Y2ZrCu [P4/mmm] / DFT-r2SCAN / reflectance (450 nm): 55 % / reflectance (550 nm): 56 % / reflectance (633 nm): 59 % / reflectance (650 nm): 59 %
Au2Sb [C2/m] / DFT-r2SCAN / reflectance (450 nm): 68 % / reflectance (550 nm): 66 % / reflectance (633 nm): 67 % / reflectance (650 nm): 67 %
La2Pt4AgSi3 [P-4m2] / DFT-r2SCAN / reflectance (450 nm): 43 % / reflectance (550 nm): 44 % / reflectance (633 nm): 49 % / reflectance (650 nm): 50 %
Hf3Zr2Ge3 [P6_3/mcm] / DFT-r2SCAN / reflectance (450 nm): 50 % / reflectance (550 nm): 53 % / reflectance (633 nm): 52 % / reflectance (650 nm): 51 %
La2Mg3Ga2 [C2/m] / DFT-r2SCAN / reflectance (450 nm): 59 % / reflectance (550 nm): 62 % / reflectance (633 nm): 60 % / reflectance (650 nm): 60 %
SrMg2In2 [I4/mmm] / DFT-r2SCAN / reflectance (450 nm): 44 % / reflectance (550 nm): 60 % / reflectance (633 nm): 67 % / reflectance (650 nm): 67 %
SrRu2Al10 [Cmcm] / DFT-r2SCAN / reflectance (450 nm): 59 % / reflectance (550 nm): 58 % / reflectance (633 nm): 56 % / reflectance (650 nm): 55 %
Ba2Pd2Sn [Immm] / DFT-r2SCAN / reflectance (450 nm): 47 % / reflectance (550 nm): 49 % / reflectance (633 nm): 45 % / reflectance (650 nm): 45 %